First-principles data

We ran MACE-MPA-0 (machine-learned potential) on tetragonal TiV [I4_1/amd, No. 141] and found that its unit cell volume (Z = 8) is 238.4 Å³.